Computed values

[LDA] B32 LiCd: unit cell volume (Z = 8) = 270.7 Å³
[r²SCAN] Co3CuAl4 (P4/mmm): cell volume = 93.67 Å³, number of formula units Z = 1
[PBE] Na2TaNbS6 (#146): cell volume (hexagonal axes, 30 atoms) = 653.7 Å³
[r²SCAN] Ba2ZnS3 (#62): cell volume = 646.1 Å³, number of formula units Z = 4
[LDA] Hf3Se2 (I4/mmm): unit-cell volume (10 atoms) = 198.1 Å³
[r2SCAN+rVV10] Tl5Br4Cl (#71): unit-cell volume = 703.0 Å³, number of formula units Z = 2, volume per atom = 35.15 Å³
[r²SCAN] BaGa2GeTe5 (#7): volume of the conventional unit cell = 2490 Å³, number of formula units Z = 8
[PBEsol] B2AsSb (#160): volume of the conventional unit cell (hexagonal axes, 12 atoms) = 189.1 Å³
[MS0] KBr (potassium bromide) (#160): cell volume V (hexagonal axes, 12 atoms) = 440.7 Å³, volume per atom = 36.72 Å³
[GFN1-xTB (tight binding)] Mo3ReS8 (#44) (remark: doubtful: it relaxed to a cell whose proportions differ from the given one's by over 8%): unit-cell volume = 425.6 Å³, number of atoms in the cell = 24
[PBE] rock-salt TaC (Fm-3m): volume of the conventional unit cell = 89.85 Å³, number of atoms in the cell = 8
[PBE] Cr2TiO6 (#70): volume of the conventional unit cell = 787.7 Å³, number of atoms in the cell = 72
[SevenNet-0 (machine-learned potential)] MnCo3Pt2Ni2 (#115): cell volume (Z = 1) = 99.19 Å³, volume per atom = 12.40 Å³
[r²SCAN] W2Al (#136): unit cell volume = 454.7 Å³, number of formula units Z = 10
[PET-OMat-S (machine-learned potential)] WPt2Al4 (C2/m): volume of the conventional unit cell (Z = 2) = 223.1 Å³
[WC] Ag (Im-3m): unit cell volume = 34.02 Å³, number of atoms in the cell = 2